Computed values

At the r2SCAN meta-GGA level, Sc11Co4Ga9 in Cmmm shows an energy above hull of 11 meV/atom, a cohesive energy of 4.28 eV/atom, a states at Fermi level of 0.48 per eV per atom, an unenhanced Sommerfeld coefficient of 26.9 mJ/(mol K²) and a density of 5.42 g/cm³.

At the r2SCAN meta-GGA level, Mo1 Pd4 Pt1 in P2/m shows an energy above hull of 65 meV/atom, a cohesive energy of 4.72 eV/atom, a states at Fermi level of 0.87 per eV per atom, an unenhanced Sommerfeld coefficient of 12.30 mJ/(mol K²), a density of 13.24 g/cm³ and a formation energy with spin-orbit coupling of -0.099 eV/atom.

According to r2SCAN meta-GGA, Cu1 Ga4 La2 Ni3 in P-4m2 has an energy above hull of 20 meV/atom, a cohesive energy of 4.24 eV/atom, a states at Fermi level of 0.73 per eV per atom, an unenhanced Sommerfeld coefficient of 17.2 mJ/(mol K²) and a density of 7.52 g/cm³.

According to r2SCAN meta-GGA, Ba1 Cu5 P2 Zn1 in P4/mmm has an energy above hull of 0.0 meV/atom, a cohesive energy of 3.74 eV/atom, a states at Fermi level of 0.21 per eV per atom, an unenhanced Sommerfeld coefficient of 4.32 mJ/(mol K²) and a density of 6.64 g/cm³.